Simulation summary

| Formula | Symmetry | Method | Result |
|---|---|---|---|
| monoclinic InAl5 | C2/m | r2SCAN | N_5s(E_F) of In in states/(eV·In atom) 0.10; N_5p(E_F) of In in states/(eV·In atom) 0.24; N_3p(E_F) of Al in states/(eV·Al atom) 0.24 |
| Zr3Ru | Cmcm | r2SCAN | N_4d(E_F) of Zr in states/(eV·Zr atom) 1.17; N_4d(E_F) of Ru in states/(eV·Ru atom) 0.54 |
| monoclinic Ba2Ag5Zn4 | C2/m | r2SCAN | N_5d(E_F) of Ba in states/(eV·Ba atom) 0.80; N_4d(E_F) of Ag in states/(eV·Ag atom) 0.032; N_3d(E_F) of Zn in states/(eV·Zn atom) 0.006 |
| orthorhombic CrRh5Pt6 | Immm | r2SCAN | N_3d(E_F) of Cr in states/(eV·Cr atom) 1.09; N_4d(E_F) of Rh in states/(eV·Rh atom) 1.53; N_5d(E_F) of Pt in states/(eV·Pt atom) 1.00 |